formula & space group & method & remark & enthalpy of mixing ΔH_mix from the Cmcm end members NaSi6 and NaGe6 [meV atom⁻¹] \\
\hline
orthorhombic NaSi3Ge3 & Cmc2_1 & HSE03 & doubtful: the cell and its end members may not have kept one structure & 22.64 \\